Crystal & Symmetry & Functional & Superconducting gap Δ neglecting 4f magnetic moments [meV] & λ$_L$ (no 4f moments) [nm] & SC coherence length (4f electrons treated as nonmagnetic) [nm] & γ (with electron-phonon mass enhancement) [mJ/(K² mol of formula units)] & Spin-summed Fermi-level DOS [per eV per atom] & Plasma frequency ω$_p$ [eV] \\
\hline
orthorhombic Zn$_3$Ho & Pnma, orthorhombic & r²SCAN & 0.044 & 62 & 1700 & 5.3 & 0.40 & 3.8 \\